With r2SCAN+rVV10, we obtain for Mg2In2S5 (space group P-3m1) a volume of the unit cell of 200.2 Å³, a number of atoms in the cell of 9 and a volume per atom of 22.24 Å³.
With DFT (LDA), we obtain for hexagonal SnTi2 (space group P63/mmc, #194) a volume of the unit cell (6 atoms) of 102.7 Å³.
With DFT (r2SCAN), we obtain for Rb2RuBr6 (space group Fm-3m) a volume of the unit cell (36 atoms) of 1149 Å³.
Calculations on tetragonal CuGa3La (space group I4mm, #107) with DFT (r2SCAN) yield a volume of the unit cell of 190.6 Å³ and a number of formula units Z of 2.
Calculations on NiSn15Te16 (space group R3m) with r2SCAN+rVV10 yield a volume of the unit cell (hexagonal axes, 96 atoms) of 2990 Å³ and a volume per atom of 31.15 Å³.
With DFT (r2SCAN), we obtain for CrB-type VB (space group Cmcm) a volume of the unit cell of 71.73 Å³, a number of atoms in the cell of 8 and a volume per atom of 8.967 Å³.
Calculations on tetragonal CuF6FeK2 (space group I4/mmm, #139) with DFT (r2SCAN) yield a volume of the unit cell of 273.0 Å³ and a number of formula units Z of 2.
Calculations on triclinic Be7Li8O12Zn (space group P1, #1) with DFT (r2SCAN) yield a volume of the unit cell of 220.6 Å³ and a number of formula units Z of 1.
Calculations on Ba2Sc2Au2TeSe5 (space group Pm) with PET-MAD-S 1.6 (machine-learned potential) yield a volume of the unit cell (12 atoms) of 326.4 Å³.
With DFT (r2SCAN), we obtain for cubic GeSb3Zn4 (space group Pm-3m, #221) a volume of the unit cell (Z = 1) of 170.1 Å³.
Calculations on hexagonal Br4H2LuSc (space group P-62m, #189) with rev-vdW-DF2 yield a volume of the unit cell of 481.8 Å³ and a number of formula units Z of 3.
Calculations on aluminum with SevenNet-0 (machine-learned potential) yield a volume of the unit cell of 65.83 Å³ and a number of atoms in the cell of 4.
With hybrid DFT (HSE06), we obtain for triclinic In2NaNi2 (space group P-1, #2) a volume of the unit cell (Z = 1) of 99.56 Å³ and a volume per atom of 19.91 Å³.
With SCAN, we obtain for cubic ordered Mg0.25Cd0.75Se (space group P-43m, #215) a volume of the unit cell of 223.2 Å³ and a number of atoms in the cell of 8.
Calculations on rhombohedral C6Y (space group R-3m, #166) with DFT (LDA) yield a volume of the unit cell (hexagonal axes, Z = 3) of 208.3 Å³.
Calculations on orthorhombic ordered InP0.2As0.6Sb0.2 (space group Imm2, #44) with r2SCAN+rVV10 yield a volume of the unit cell of 576.0 Å³ and a number of atoms in the cell of 20.
Calculations on tetragonal CrRh6Y (space group P4/mmm, #123) with DFT (PBEsol) yield a volume of the unit cell of 115.1 Å³ and a number of atoms in the cell of 8.
Calculations on tetragonal AgAu3Zr2 (space group P4/mmm, #123) with DFT (r2SCAN) yield a volume of the unit cell of 114.1 Å³ and a number of atoms in the cell of 6.
With DFT (r2SCAN), we obtain for monoclinic Ag2CdSe4Sn (space group Pm, #6) a volume of the unit cell of 226.2 Å³, a number of formula units Z of 1 and a volume per atom of 28.27 Å³.
Calculations on triclinic ordered Ga0.8Al0.2As0.4Sb0.6 (space group P1, #1) with DFT (PBE) yield a volume of the unit cell (10 atoms) of 273.2 Å³.
Calculations on tetragonal LiLuS2 (space group I41/amd, #141) with PET-OMat-S (machine-learned potential) yield a volume of the unit cell (16 atoms) of 312.2 Å³.
Calculations on monoclinic ordered Ga0.75Al0.25As0.5P0.25Sb0.25 (space group Pm, #6) with GFN1-xTB (tight binding) yield a volume of the unit cell (8 atoms) of 192.9 Å³.
With HSE06+D3, we obtain for Hf3Zr2Se10 (space group C2/m) a volume of the unit cell of 771.0 Å³, a number of atoms in the cell of 30 and a volume per atom of 25.70 Å³.
With MACE-MPA-0 (machine-learned potential), we obtain for cubic BiInNi (space group F-43m, #216) a volume of the unit cell (12 atoms) of 269.9 Å³.